crystal	space group	system	functional	result
ordered Si$_{0.5}$Ge$_{0.5}$	No. 164	-	DFT (PBEsol)	lowest optical phonon at the zone centre (negative if imaginary) 72.22 cm⁻¹; mean linear thermal expansion coefficient at 300 K 3.680 10⁻⁶/K; thermal expansion coefficient across the c axis at 300 K 3.495 10⁻⁶/K; thermal expansion coefficient along the c axis at 300 K 4.051 10⁻⁶/K; mean Grüneisen parameter at 300 K 0.532; heat capacity at constant pressure at 300 K 21.65 J/(mol K)
LaRe$_4$Ge$_2$	No. 65	element: Ge	PBEsol, harmonic, at constant volume	harmonic heat capacity at 298 K by PBEsol 165.2 J/(mol K)
Zr$_5$Ti	No. 189	-	PBEsol, quasi-harmonic to first order, at constant pressure, with the electrons' part, if any	heat capacity at constant pressure at 300 K by PBEsol 149.4 J/(mol K)
YScGaN3	P3m1	-	PET-OMAD-S (machine-learned potential)	lowest optical phonon at the zone centre (negative if imaginary) 94.78 cm⁻¹; mean linear thermal expansion coefficient at 300 K 11.07 10⁻⁶/K; thermal expansion coefficient across the c axis at 300 K 10.73 10⁻⁶/K; thermal expansion coefficient along the c axis at 300 K 11.76 10⁻⁶/K; mean Grüneisen parameter at 300 K 2.159; heat capacity at constant pressure at 300 K 122.64 J/(mol K)
molybdenum phosphide (MoP)	No. 109	-	DFT (PBEsol)	lowest optical phonon at the zone centre (negative if imaginary) 151.8 cm⁻¹; mean linear thermal expansion coefficient at 300 K 5.370 10⁻⁶/K; mean Grüneisen parameter at 300 K 1.513; heat capacity at constant pressure at 300 K 43.56 J/(mol K); entropy at 298.15 K 43.68 J/(mol K)
hexagonal lithium zinc antimonide (LiZnSb)	No. 186	temperature: 300	self-consistent phonons (a learned potential corrected by r²SCAN+rVV10, on DFT's structure as the potential relaxed it when warm)	vibrational entropy at 300 K by SCPH in a potential corrected to r2SCAN 105.6 J/(mol K); temperature from which it is stable by SCPH in a potential corrected to r2SCAN 0.0 K
RhPt	P4/mmm	-	DFT (PBEsol)	mean linear thermal expansion coefficient at 300 K 7.880 10⁻⁶/K; mean Grüneisen parameter at 300 K 2.392; heat capacity at constant pressure at 300 K 50.70 J/(mol K); entropy at 298.15 K 70.76 J/(mol K)
Yb$_2$NiCu	No. 38	-	PBEsol, quasi-harmonic to first order, at constant pressure	heat capacity at constant pressure at 300 K by PBEsol 102.8 J/(mol K)